1. RbNbS3 (Cmc2_1): PBEsol conventional cell volume (Z = 4) 501.5 Å³
2. WAuSe4 (P2/m): r2SCAN+rVV10 conventional cell volume 137.1 Å³, number of formula units Z 1
3. Ag2Mg3(AsO4)3 (C2/c): r2SCAN unit-cell volume (Z = 4) 993.6 Å³
4. ordered Hf0.5Zr0.5Cr2 (F-43m): SG4 cell volume 348.2 Å³, number of atoms in the cell 24
5. trigonal BaSi2: PBEsol unit cell volume (3 atoms) 74.40 Å³
6. Ba3NF3 (Pm-3m): r2SCAN cell volume V (Z = 1) 168.2 Å³
7. ZnCo6P4 (P-6m2): PBEsol volume of the conventional unit cell (Z = 1) 119.8 Å³, volume per atom 10.89 Å³
8. PbBiMnO4 (Pc): r2SCAN+U unit cell volume (Z = 4) 450.0 Å³, volume per atom 16.07 Å³
9. CdIn2S4 (I4/m): PET-OMat-S (machine-learned potential) volume of the conventional unit cell (14 atoms) 391.6 Å³
10. Pt3Ni2Al (Cmmm): EAM (force field) unit cell volume 322.7 Å³, number of formula units Z 4
11. beta-PbO (Pbcm): rVV10 unit-cell volume 159.8 Å³, number of formula units Z 4
12. Tm(OH)3 (Pc): optB86b-vdW unit cell volume 270.2 Å³, number of atoms in the cell 28
13. Al13C2 (R-3m): HSE06 conventional cell volume (hexagonal axes, Z = 3) 928.1 Å³, volume per atom 20.62 Å³
14. Pb2NbTiO6 (P4mm): PBEsol cell volume 126.4 Å³, number of formula units Z 1
15. CaMg2Al2N4 (Cm): PBEsol cell volume V (Z = 2) 215.3 Å³
16. Lu2Ti6O15 (Cmmm): HSE06 cell volume 529.0 Å³, number of atoms in the cell 46, volume per atom 11.50 Å³
17. Er2PtAu (Pmc2_1): r2SCAN cell volume 176.1 Å³, number of formula units Z 2, volume per atom 22.01 Å³
18. TlScO2 (Ima2): HSE06 conventional cell volume 293.0 Å³, number of atoms in the cell 16, volume per atom 18.31 Å³
19. UAs2 (Pnma): PBEsol volume of the unit cell 247.7 Å³, number of formula units Z 4
20. In2BiSbSe4 (P2/m): r2SCAN cell volume V 223.3 Å³, number of atoms in the cell 8
21. HfZrSb (C2/c): HSE06 conventional cell volume (Z = 8) 531.5 Å³, volume per atom 22.15 Å³
22. cubic CsPbCl3 (Pm-3m): HSE06 unit cell volume 185.8 Å³, number of formula units Z 1
23. Ga4In4P5As3 (Pmm2): r2SCAN unit cell volume 380.7 Å³, number of formula units Z 1
24. CdCO3·H2O (C2/c): r2SCAN+rVV10 cell volume V 314.6 Å³, number of atoms in the cell 32